Computed values

ThCoSn (No. 129) by r2SCAN → total magnetic moment per formula unit 1.25 μB